1. Th2CN4 [I4/mmm, no. 139]: DFT-HSE06 calculated min. direct gap 2.35 eV, calculated fundamental gap including spin–orbit effects 2.13 eV, calculated SOC-corrected minimum direct gap 2.23 eV
2. UAc3Na3S8 [R-3m, no. 166]: r2SCAN+rVV10 E_hull 77 meV per atom, cohesion energy 5.06 eV/atom, mass density 4.95 g/cc, formation energy with SOC -2.028 eV/atom
3. Sc2AsTe [R-3m, no. 166]: DFT-HSE06 volume per atom 22.7 A^3/atom
4. Au2S [Pn-3m, no. 224]: DFT-r2SCAN average frequency weighted by the Au partial VDOS 75 cm⁻¹, average frequency weighted by the S partial VDOS 361 cm⁻¹